1. ZnMgSSe [I212121]: PET-OMat-S+D3(BJ) (machine-learned potential) cell volume 359.8 Å³, number of formula units Z 4
2. VTiBa2O6 [P4/mmm]: GGA-PBEsol cell volume 122.0 Å³, number of formula units Z 1, volume per atom 12.20 Å³